Simulation summary

r²SCAN predicts that AgCuOsCl6 (space group P-31c) has a volume of the conventional unit cell of 390.8 Å³, a number of formula units Z of 2 and a volume per atom of 21.71 Å³.